Computed values

Compound  Symmetry  Functional  Result
Y2PtSe  Cmcm  r2SCAN  C44 45.2 GPa; C55 64.8 GPa; C66 26.9 GPa
BaMg5Ge2  Immm  r2SCAN  C44 29.1 GPa; C55 45.8 GPa; C66 35.0 GPa
Zr4RhIr  I422  r2SCAN  C11 180 GPa; C12 169 GPa; C13 77.1 GPa; C33 187 GPa; C44 27.9 GPa; C66 20.4 GPa
calcium metavanadate (CaV2O6)  C2/m  r2SCAN  C44 62.6 GPa; C55 35.9 GPa; C66 20.7 GPa; C15 -22.0 GPa; C25 -1.2 GPa; C35 -24.0 GPa
Na2CdSn  P63/mmc  r2SCAN  C11 74.6 GPa; C12 20.3 GPa; C13 6.8 GPa; C33 41.2 GPa; C44 14.4 GPa
Mg4AgGa  C2/m  r2SCAN  C11 64.4 GPa; C12 46.2 GPa; C13 39.8 GPa; C22 74.4 GPa; C23 36.5 GPa; C33 74.9 GPa
Ca3AlN3  P21/c  r2SCAN  C44 64.8 GPa; C55 66.4 GPa; C66 37.0 GPa; C15 5.9 GPa; C25 6.2 GPa; C35 -6.6 GPa
Cs2GaSb2  Pnma  r2SCAN+rVV10  C11 29.5 GPa; C12 12.1 GPa; C13 5.4 GPa; C22 26.8 GPa; C23 5.2 GPa; C33 50.1 GPa
Sr2AgSn3  Cm  r2SCAN  C46 -9.6 GPa
ZrIrPdZn  I-4m2  r2SCAN  C11 233 GPa; C12 157 GPa; C13 164 GPa; C33 262 GPa; C44 86.6 GPa; C66 111 GPa
Mg6PtAg  R-3m  r2SCAN  C11 130 GPa; C12 43.4 GPa; C13 25.9 GPa; C33 146 GPa; C44 25.3 GPa; C14 -24.5 GPa
orthorhombic diiron phosphide  -  r2SCAN  C11 303 GPa; C12 136 GPa; C13 133 GPa; C22 331 GPa; C23 170 GPa; C33 418 GPa
Y3Ru2Zn4  C2/m  r2SCAN  C46 13.2 GPa
RuSbAs  Pmn21  r2SCAN  C44 133 GPa; C55 64.2 GPa; C66 117 GPa
LuScO3  Pnma  r2SCAN  C11 383 GPa; C12 133 GPa; C13 126 GPa; C22 223 GPa; C23 119 GPa; C33 314 GPa
Zn2InGaO5  P63/mmc  r2SCAN  C11 249 GPa; C12 143 GPa; C13 124 GPa; C33 274 GPa; C44 52.9 GPa
CoMnO4  C2/m  r2SCAN+U+rVV10  C44 89.5 GPa; C55 64.8 GPa; C66 40.7 GPa; C15 -25.3 GPa; C25 -29.7 GPa; C35 -101 GPa
ZnFe2(SeO3)4  Pc  r2SCAN+U  C44 29.3 GPa; C55 32.9 GPa; C66 26.0 GPa; C15 7.4 GPa; C25 -2.8 GPa; C35 -5.1 GPa
CaTi3O7  Pnma  r2SCAN  C44 46.7 GPa; C55 28.0 GPa; C66 34.9 GPa
BaHfGe2O7  C2  r2SCAN  C44 81.5 GPa; C55 76.3 GPa; C66 43.4 GPa; C15 -1.7 GPa; C25 38.7 GPa; C35 20.0 GPa
CaAsP  Cc  r2SCAN  C44 36.8 GPa; C55 34.5 GPa; C66 35.6 GPa; C15 0.6 GPa; C25 -7.8 GPa; C35 -11.6 GPa
rhodium vanadate (RhVO4)  Cmcm  r2SCAN  C11 237 GPa; C12 89.0 GPa; C13 89.8 GPa; C22 129 GPa; C23 52.6 GPa; C33 188 GPa
NaW6CCl18  P1  r2SCAN+U+rVV10  C11 31.0 GPa; C12 9.1 GPa; C13 9.3 GPa; C22 31.0 GPa; C23 9.3 GPa; C33 39.9 GPa
Ca3Ga2Sn4  C2/m  r2SCAN  C46 6.7 GPa
Nb4VS8  P63/mmc  r2SCAN  C11 207 GPa; C12 55.3 GPa; C13 35.2 GPa; C33 137 GPa; C44 55.6 GPa
La4BiAs2  Cmcm  r2SCAN+rVV10  C11 101 GPa; C12 45.5 GPa; C13 34.1 GPa; C22 76.4 GPa; C23 49.6 GPa; C33 80.6 GPa
Sr2ScGaO5  Cmc21  r2SCAN  C11 240 GPa; C12 58.5 GPa; C13 38.4 GPa; C22 120 GPa; C23 78.3 GPa; C33 99.7 GPa
Ru2CrSi  Fm-3m  r2SCAN  C11 483 GPa; C12 167 GPa; C44 172 GPa
LaY5Al6  Immm  r2SCAN  C11 132 GPa; C13 3.3 GPa; C22 79.6 GPa; C23 50.5 GPa; C33 133 GPa
MoN2F4  P-1  r2SCAN+U+rVV10  C24 0.0 GPa; C25 -1.0 GPa; C26 1.4 GPa; C34 -0.8 GPa; C35 0.3 GPa; C36 -1.2 GPa
BaGaB4O8(OH)·H2O  P-1  r2SCAN  C45 3.1 GPa; C46 -0.9 GPa; C56 -2.5 GPa
Mg5Ag  Cm  r2SCAN  C44 32.5 GPa; C55 22.6 GPa; C66 37.5 GPa; C15 -3.7 GPa; C25 7.0 GPa; C35 1.2 GPa